First-principles data

crystal; symmetry; functional; remark; result
Rb2Ti2O5 (rubidium dititanate); P-43m; r2SCAN; -; total spin moment 0.00 μB/formula unit
InTaN; Ima2; r2SCAN; -; net moment 0.00 μB/formula unit
Y4Mg3Zn; Im-3m; r2SCAN; -; total magnetic moment 1.05 μB/formula unit
Tl2MgThS4; C2/c; r2SCAN+rVV10; -; magnetic moment per formula unit 0.00 μB
PrPtSb; P-6m2; r2SCAN; 4f moments left out; total magnetization per formula unit 0.00 μ_B
CrRu5Si4; P4/mmm; r2SCAN+SOC; not the ground state; total magnetic moment 2.54 μB per formula unit
CaReF6; R-3m; PBEsol; another spin order may be lower; magnetic moment 3.00 μB/formula unit
K2Zn13Te14; P-4m2; r2SCAN; -; net magnetic moment 0.00 μB per formula unit
Ti2VAl; Fm-3m; r2SCAN; -; net magnetic moment 1.77 μB per formula unit
Ba2Eu3Cu2Mn2O12; I4/mmm; r2SCAN+U; -; net moment per formula unit 0.00 μB
Th6MnTl2; P-62m; revTPSS; -; magnetic moment per formula unit 0.00 μB
Co3IrPt2; P4/mmm; r2SCAN; -; magnetic moment 8.00 μB per formula unit
Hg2OS; P2; r2SCAN+rVV10; -; total spin moment 0.00 μB per formula unit
IrMoO6; P2_1/c; r2SCAN; -; magnetic moment 0.00 μB per formula unit
LiMoS2; P-1; r2SCAN+rVV10; -; total magnetization per formula unit 0.00 μ_B
Li3Ag9Au4Te8; C2; r2SCAN+rVV10; -; total magnetic moment 0.00 μB per formula unit